Al4Ir2Y [Pnma] was studied in DFT (r2SCAN), where its resistivity times mean free path along worst axis equals 31.0 ×10⁻¹⁶ Ω m².
Within DFT (r2SCAN), Ti5AuSb3 [P63/mcm] is found to have a resistivity times mean free path along worst axis of 34.5 ×10⁻¹⁶ Ω m².
Within DFT (r2SCAN), Pd9NbSc2 [P4/mmm] is found to have a resistivity times mean free path along worst axis of 37.4 ×10⁻¹⁶ Ω m².
Within r2SCAN+rVV10, RuLa3Te2 [I4/mmm] is found to have a resistivity times mean free path along worst axis of 141 ×10⁻¹⁶ Ω m².